Calculations on Cs2CrBr6 (Fm-3m, no. 225) (+1% uniaxial strain along [110]) with PBEsol+DMFT yield a largest lasting moment of a d shell in the paramagnet of 3.138 μB and a largest instantaneous moment of a d shell of 3.376 μB.